Computed values

compound  space group  theory  remark  result
Sc2Ni4Al3  Cmce  DFT-r2SCAN  -  net magnetic moment 0.00 μB/formula unit
BeGa$_2$MgTe$_5$  P1, triclinic  DFT-r2SCAN  -  net moment per formula unit 0.00 μB
O$_{13}$Sr$_5$Ti$_5$  P$\bar{1}$, triclinic  r²SCAN+U  -  total magnetic moment per formula unit 0.00 μB
Cl$_6$TcV  P$\bar{3}$1m, trigonal  r²SCAN+U+rVV10  -  magnetic moment 6.0 μB/formula unit
Fe7Sn  Im-3m  DFT-r2SCAN  -  total magnetic moment 18.27 μB/formula unit
Ca3P2  R-3c  DFT-r2SCAN  -  magnetic moment 0.00 μB/formula unit
K2NbO3(OH)  P1  DFT-r2SCAN  -  total spin moment 0.00 μB per formula unit
Li2BeZnSb2  P-4m2  r²SCAN+rVV10  -  net magnetic moment 0.00 μB/formula unit
Eu2GeSiZn2  P-6m2, no. 187  mBEEF  -  net magnetic moment per formula unit 14.13 μB
Heusler HfInPd$_2$  -  B3LYP  -  total magnetic moment per formula unit 0.00 μB
CsRb2MnO4  I-4  DFT-PBEsol  another spin order may be lower  total magnetic moment 2.0 μB per formula unit
Li2TiSiO5  P4/nmm  r²SCAN+U  -  net moment 0.00 μB per formula unit
Mg6VO8  I4/mmm  PBE+U  other calculations of this phase find no net moment  net moment 1.01 μB per formula unit
OTe$_3$Zn$_4$  P$\bar{4}$3m, cubic  DFT-r2SCAN  -  magnetic moment 0.00 μB/formula unit
ScGaO3  R-3  vdW-DF-cx  -  magnetic moment 0.00 μB/formula unit
Br$_2$CuFV  P2/m, monoclinic  rSCAN  another spin order may be lower  total spin moment 3.0 μB per formula unit
CeLuSb2  R-3m  DFT-r2SCAN  the magnetic order is undecided  net moment 0.00 μB per formula unit
V4AlSi2As5  Cmm2  DFT-r2SCAN  -  magnetic moment 0.00 μB/formula unit
Mn2Co2N  P4/mmm  DFT-r2SCAN  -  net moment 10.37 μB/formula unit
Mn4Ni4GeSi3  Pm  DFT-r2SCAN  -  total spin moment 12.37 μB/formula unit
MoN$_4$Zn$_4$  Pmn2$_1$, orthorhombic  DFT-r2SCAN  -  total spin moment per formula unit 0.00 μB
KGaF4  Cmcm  DFT-r2SCAN  -  magnetic moment 0.00 μB per formula unit
FePd  R-3m  DFT-PBE  -  net magnetic moment 3.23 μB per formula unit
Cl$_5$GaRu  C2/c, monoclinic  DFT-r2SCAN  -  total spin moment 0.00 μB per formula unit
BBaO$_3$Rb  C2/m, monoclinic  DFT-r2SCAN  -  total magnetic moment 0.00 μB/formula unit
N$_3$Nb$_2$V  Immm, orthorhombic  DFT-r2SCAN  another spin order may be lower  magnetic moment 1.66 μB per formula unit
Co$_2$Cu$_2$Ti  R$\bar{3}$m, rhombohedral  DFT-PBEsol  -  magnetic moment 0.30 μB/formula unit
L12 Mn3Ir  Pm-3m  revPBE  -  magnetic moment 1.67 μB per formula unit
As$_2$CrCu$_3$  P$\bar{4}$m2, tetragonal  DFT-PBEsol  another spin order may be lower  net magnetic moment 1.68 μB per formula unit
MgO$_6$Sr$_2$Te  C2/m, monoclinic  DFT-r2SCAN  -  net moment 0.00 μB/formula unit
spinel cobaltosic oxide  -  DFT (LDA)  -  net magnetic moment 0.00 μB per formula unit
LaO$_4$RbV  P4/nmm, tetragonal  DFT-r2SCAN  -  net magnetic moment 0.00 μB/formula unit